crystal  symmetry  case  functional  binding energy E_b between chains in HSE06 with the MBD-FI dispersion correction [meV/Å]
Sb2S3  Pnma  scheme: MBD-FI, parts: chains  HSE06+MBD-FI (on r²SCAN+D3's structures)  354